First-principles data

Formula; Symmetry; Theory; Depth of the n-type pinning level below E_C [eV]
AsCsSe2; Pbca; r2SCAN+rVV10 with HSE06 band edges; 0.34